Calculated properties

When BaMg₂PtGa (P4/mmm, no. 123) is calculated with DFT-r2SCAN, the nearest neighbours (Pt–Ga) is 2.44 Å, the nearest neighbours (Mg–Pt) is 2.56 Å and the nearest neighbours (Ba–Mg) is 3.53 Å.
We ran DFT-HSE06 on the Zn–vacancy complex (Zn_Al–V_Al) in 2H-aluminum nitride (remark: Zn_Al–v_Al can rearrange into a lower defect; v_Al can rearrange into a lower defect) and found that its binding energy (positive if they attract) (Zn_Al(-1) + v_Al(+1) → Zn_Al–v_Al(0)) is 0.56 eV, its binding energy (positive if they attract) (Zn_Al(-1) + v_Al(0) → Zn_Al–v_Al(-1)) is 0.03 eV, its binding energy (positive if they attract) (Zn_Al(-1) + v_Al(-1) → Zn_Al–v_Al(-2)) is -0.24 eV and its binding energy (positive if they attract) (Zn_Al(-1) + v_Al(-2) → Zn_Al–v_Al(-3)) is -0.79 eV.